We ran G0W0@r2SCAN on Cu4BeZn3 [P4/mmm] and found that its inelastic lifetime τ of 2 eV electrons in the G0W0 approximation is 18.2 fs, its λ_IMFP of electrons at an energy of 2 eV (G0W0) is 18.8 nm, its λ_IMFP of electrons at an energy of 5 eV (G0W0) is 4.0 nm, its hot-hole lifetime at 2 eV (G0W0) is 15.1 fs and its hot-hole inelastic mean free path λ_h at 2 eV from one-shot GW is 9.5 nm.